Calculated properties

| Formula | Symmetry | Theory | Result |
|---|---|---|---|
| BaRh2Ga | P6_3/mmc | r2SCAN+rVV10 | density 7.33 g/cm³; energy above competing phases 75 meV/atom; cohesive energy 4.69 eV/atom; states at Fermi level 0.79 per eV per atom |
| KSmS2 | R-3m | DFT (r2SCAN) | density 3.89 g/cm³; energy above competing phases -189 meV/atom |